Simulation summary

At the PET-OMAD-S (machine-learned potential) level, rhombohedral GaAlB3N5 (No. 160) shows a cell volume (hexagonal axes) of 235.0 Å³ and a number of formula units Z of 3. According to r2SCAN+rVV10, LiAu3S2 (Pccm) has a cell volume (12 atoms) of 250.8 Å³. According to r2SCAN, hexagonal YMn6Sn4Ge2 (No. 191) has a cell volume of 232.7 Å³ and a number of formula units Z of 1. According to r2SCAN, trigonal Ir3ZnGa2 (No. 164) has a cell volume (Z = 1) of 82.02 Å³. According to r2SCAN, monoclinic B2AlInPAs3 (No. 8) has a cell volume of 300.8 Å³ and a number of atoms in the cell of 16. At the PBEsol level, monoclinic Cr2NbVO8 (No. 10) shows a cell volume of 120.8 Å³ and a number of formula units Z of 1. According to HSEsol, tetragonal SrCu16Be7Si8Te32 (No. 111) has a cell volume (Z = 1) of 1610 Å³ and a volume per atom of 25.16 Å³. At the r2SCAN level, rhombohedral Sc6IrO12 (No. 148) shows a cell volume (hexagonal axes, 57 atoms) of 644.3 Å³. According to r2SCAN, Co (Im-3m) has a cell volume (2 atoms) of 22.07 Å³. According to r2SCAN, rhombohedral MgZn4InGaO8 (No. 160) has a cell volume (hexagonal axes, Z = 3) of 529.2 Å³. According to LDA, LiInSe2 (Pna21) has a cell volume of 401.9 Å³ and a number of atoms in the cell of 16. At the PET-OMat-S (machine-learned potential) level, MgZn3S4 (Pm) shows a cell volume of 167.5 Å³ and a number of formula units Z of 1.